crystal & space group & theory & remark & result \\
\hline
B2 RhSc & - & PET-OMAD-S (machine-learned potential) & - & cell volume V (Z = 1) 32.25 Å³ \\
InBiCs₂I₆ & Fm3̄m & r²SCAN+rVV10 & - & cell volume V 1922 Å³; number of atoms in the cell 40 \\
Al₃GaP₄ & P4̄3m & hybrid DFT (HSE06) & - & cell volume V 164.0 Å³; number of formula units Z 1 \\
TaI₄Br & Pmmn & r²SCAN+D4 & - & cell volume V 552.1 Å³; number of atoms in the cell 12 \\
AlYN₂ & P3m1 & PET-OMat-S (machine-learned potential) & - & cell volume V 115.0 Å³; number of formula units Z 2; volume per atom 14.38 Å³ \\
yellow-phase SnCsI₃ & - & PBE+D3 & - & cell volume V 870.4 Å³; number of atoms in the cell 20; volume per atom 43.52 Å³ \\
GaN & P6₃/mmc & rev-vdW-DF2 & - & cell volume V 63.27 Å³; number of atoms in the cell 4 \\
Zr₃PrF₁₅ & R3m & DFT (r2SCAN) & - & cell volume V (hexagonal axes) 817.4 Å³; number of formula units Z 3 \\
RuZrSr₂O₆ & P4/mbm & DFT (PBE) & - & cell volume V (Z = 2) 265.2 Å³ \\
CuPdRhTi & Pmmm & DFT (PBEsol) & - & cell volume V (Z = 1) 53.88 Å³; volume per atom 13.47 Å³ \\
Al₆FeMn₃ & Amm2 & DFT (r2SCAN) & doubtful: it relaxed to a cell whose proportions differ from the given one's by over 8% & cell volume V 274.7 Å³; number of formula units Z 2 \\
BaSrAl2Ga2O8 & P-3 & WC & - & cell volume V 197.3 Å³; number of atoms in the cell 14 \\
AlTi & P6̄m2 & EAM (force field) & - & cell volume V 35.23 Å³; number of atoms in the cell 2 \\
Bi₆Ba₅O₁₈ & C2/c & DFT (r2SCAN) & - & cell volume V 1919 Å³; number of atoms in the cell 116 \\
Ag₆LaSi₂ & P4/mmm & SCAN+rVV10 & - & cell volume V 164.5 Å³; number of formula units Z 1 \\
SnAu₄Mg & F4̄3m & SevenNet-0 (machine-learned potential) & - & cell volume V 493.4 Å³; number of formula units Z 4 \\
Tl2La2PaS6 & C2/m & r²SCAN+rVV10 & - & cell volume V 671.7 Å³; number of atoms in the cell 22; volume per atom 30.53 Å³ \\
InAt₃ & C2/m & PET-MAD-S 1.6+D3(BJ) (machine-learned potential) & - & cell volume V 642.9 Å³; number of atoms in the cell 16 \\
Ga2Sc3InN6 & Cm & PET-OMAD-S (machine-learned potential) & - & cell volume V 261.6 Å³; number of formula units Z 2; volume per atom 10.90 Å³ \\
spinel Al₂CdO₄ & - & vdW-DF2 & - & cell volume V (Z = 8) 648.2 Å³ \\
Sn₂TiS₂Te₄ & C2/m & r²SCAN+D3(BJ) & - & cell volume V 503.1 Å³; number of atoms in the cell 18; volume per atom 27.95 Å³ \\
L12 Ni₃V & - & hybrid DFT (HSE06) & - & cell volume V 44.28 Å³; number of atoms in the cell 4 \\
R8 Si & R-3 & DFT (LDA) & - & cell volume V (hexagonal axes) 425.2 Å³; number of atoms in the cell 24 \\
InCuS₂ & P6₃/mmc & DFT (PBE) & - & cell volume V 188.3 Å³; number of formula units Z 2; volume per atom 23.53 Å³ \\